Computed values

* (0001) 18R-stannic selenide surface: r²SCAN+rVV10 surface energy σ 0.15 J/m2
* (100) La2ScGe2 surface in P4/mbm, film thickness 7.5 Å: LDA (remark: doubtful: it includes the strain energy of another functional's geometry) surface energy σ 1.42 J/m2
* (321) La3Au3Bi4 surface in I-43d: r2SCAN (remark: may be polar) surface energy σ 0.87 J/m2
* (211) TaMn surface in Pm-3m, spin-unpolarized: r2SCAN surface energy σ 3.59 J/m2
* (001) BaMg2Au surface in Cmcm, film thickness 8.4 Å: PBEsol surface energy σ 0.74 J/m2
* Ca2BiPtO6 in P21/c, (010) surface, ending in O over O and CaO: r2SCAN surface energy σ 1.08 J/m2
* (10-12) Mn3Fe2Si3 surface in P63/mcm: r2SCAN surface energy σ 1.91 J/m2
* (103) RbCd4Bi3 surface in P4/mmm: r2SCAN surface energy σ 0.25 J/m2